| crystal | space group | functional | result |
|---|---|---|---|
| YMn2S4 | P-1 | r2SCAN shifted to the HSE06 gap | theoretical blueshift of the absorption onset from the bandgap 0.28 eV; direct absorption onset at α = 10 μm⁻¹ 1.75 eV; absorption coefficient at 589 nm from direct transitions 14 per μm; theoretical maximum power conversion efficiency of a 0.5 μm thick solar cell from direct absorption 24.9 % |
| In0.1875Al0.8125As0.375P0.625/InxGa1−xAs (x = 0.125) interface on a (001) In0.125Ga0.875As substrate | - | HSE06+SOC | CBO (In0.125Ga0.875As relative to In0.1875Al0.8125As0.375P0.625) -0.184 eV; VBO (In0.1875Al0.8125As0.375P0.625 relative to In0.125Ga0.875As) -0.660 eV; theoretical E_g(In0.1875Al0.8125As0.375P0.625) 1.896 eV; theoretical E_g(In0.125Ga0.875As) 1.051 eV |